First-principles data

compound  space group  measured  functional  result
V<sub>4</sub>SiS<sub>8</sub>  F-43m  -  PBEsol+DMFT  γ 46.70 mJ/(mol K²)
Pu-Pd-In compound Pu<sub>2</sub>Pd<sub>2</sub>In  P4/mbm  -  r²SCAN  lattice vibrational entropy at 50 K 48.5 J/(mol K); lattice vibrational entropy at 100 K 114.5 J/(mol K); lattice vibrational entropy at 200 K 195.0 J/(mol K); lattice vibrational entropy at 298 K 243.5 J/(mol K); lattice vibrational entropy at 600 K 330.0 J/(mol K); lattice vibrational entropy at 1000 K 393.5 J/(mol K)
T′-phase Nd<sub>2</sub>CuO<sub>4</sub>  -  -  r²SCAN  Cv (T = 50 K) 25.2 J/(mol K); Cv (T = 100 K) 67.2 J/(mol K); Cv (T = 200 K) 121.1 J/(mol K); Cv (T = 298 K) 145.6 J/(mol K); Cv (T = 600 K) 165.9 J/(mol K); Cv (T = 1000 K) 171.5 J/(mol K)
La-Ir-Zn compound La<sub>3</sub>Ir<sub>2</sub>Zn<sub>4</sub>  C2/m  -  r²SCAN  hull distance 18 meV atom⁻¹; cohesive energy per atom 4.12 eV per atom; electronic density of states at the Fermi level N(E<sub>F</sub>) 0.63 per eV per atom; Sommerfeld constant without mass enhancement 13.41 mJ/(mol K²); density 8.85 g cm⁻³; ΔH<sub>f</sub> (incl. SOC) -0.561 eV per atom
orthorhombic silver gold telluride (Ag3AuTe2)  No. 72  Ag3AuTe2 (petzite, I4132): density 9.22 g/cm³ (X-ray density)  r2SCAN+rVV10  hull distance 85 meV atom⁻¹; cohesive energy per atom 3.05 eV per atom; electronic density of states at the Fermi level N(E<sub>F</sub>) 0.10 per eV per atom; Sommerfeld constant without mass enhancement 1.38 mJ/(mol K²); density 8.77 g cm⁻³; ΔH<sub>f</sub> (incl. SOC) 0.015 eV per atom
U<sub>2</sub>N<sub>2</sub>Po  I4/mmm  -  r²SCAN  hull distance 0.0 meV atom⁻¹; cohesive energy per atom 6.10 eV per atom; electronic density of states at the Fermi level N(E<sub>F</sub>) 0.68 per eV per atom; Sommerfeld constant without mass enhancement 8.05 mJ/(mol K²); density 11.72 g cm⁻³; ΔH<sub>f</sub> (incl. SOC) -1.571 eV per atom
Ca-Ni-Cu-Ga compound CaNiCu<sub>2</sub>Ga<sub>4</sub>  R-3m  -  r²SCAN  hull distance 89 meV atom⁻¹; cohesive energy per atom 3.54 eV per atom; electronic density of states at the Fermi level N(E<sub>F</sub>) 0.31 per eV per atom; Sommerfeld constant without mass enhancement 5.92 mJ/(mol K²); density 6.43 g cm⁻³
Cu-Au-In compound CuAu<sub>6</sub>In  Amm2  -  r²SCAN  hull distance 25 meV atom⁻¹; cohesive energy per atom 3.42 eV per atom; electronic density of states at the Fermi level N(E<sub>F</sub>) 0.29 per eV per atom; Sommerfeld constant without mass enhancement 5.36 mJ/(mol K²); density 16.3 g cm⁻³; ΔH<sub>f</sub> (incl. SOC) -0.067 eV per atom
NbVMnNi9  R3m  -  r²SCAN  hull distance 32 meV atom⁻¹; cohesive energy per atom 4.89 eV per atom; electronic density of states at the Fermi level N(E<sub>F</sub>) 0.39 per eV per atom; Sommerfeld constant without mass enhancement 10.9 mJ/(mol K²); density 8.84 g cm⁻³
Na<sub>2</sub>Pb<sub>2</sub>OsO<sub>6</sub> (sodium lead osmium oxide)  C2/m  -  r²SCAN  hull distance 107 meV atom⁻¹; cohesive energy per atom 4.32 eV per atom; electronic density of states at the Fermi level N(E<sub>F</sub>) 0.13 per eV per atom; Sommerfeld constant without mass enhancement 3.4 mJ/(mol K²); density 7.13 g cm⁻³; ΔH<sub>f</sub> (incl. SOC) -1.271 eV per atom
Heusler Ni<sub>2</sub>TiGa  Fm-3m  -  r²SCAN  Cv (T = 50 K) 25.2 J/(mol K); Cv (T = 100 K) 60.8 J/(mol K); Cv (T = 200 K) 86.4 J/(mol K); Cv (T = 298 K) 93.2 J/(mol K); Cv (T = 600 K) 98.0 J/(mol K); Cv (T = 1000 K) 99.2 J/(mol K)
LaYO3  P21/m  -  r²SCAN  lattice vibrational entropy at 50 K 8.5 J/(mol K); lattice vibrational entropy at 100 K 31.0 J/(mol K); lattice vibrational entropy at 200 K 77.5 J/(mol K); lattice vibrational entropy at 298 K 115.5 J/(mol K); lattice vibrational entropy at 600 K 194.0 J/(mol K); lattice vibrational entropy at 1000 K 255.5 J/(mol K)